CsDyTe3Zn in Cmcm, no. 63 by PBE0 -> unit cell volume (Z = 4) 889.4 Å³
Sc2Fe2Si2C in C2/m by r2SCAN -> unit cell volume (14 atoms) 190.0 Å³
Al3Np in Pm-3m, no. 221 by r2SCAN -> unit cell volume (Z = 1) 77.68 Å³, volume per atom 19.42 Å³
As2Mg in I4_122, no. 98 by PBEsol -> unit cell volume 284.5 Å³, number of atoms in the cell 12